Calculated properties

compound; space group; theory; effective mass of electrons [m0]
SiGe3S4Se4; Imm2; rev-vdW-DF2; 0.23